compound	space group	case	method	formation energy [eV]
InIr2Ti	No. 123	neutral N at an interstitial site (N_i), 32-atom cell, chemical potentials of the pure elements	r2SCAN meta-GGA	-0.01
Sc5SbBi4	Immm	neutral Bi interstitial, 30-atom cell, from the pure elements	r2SCAN meta-GGA	3.95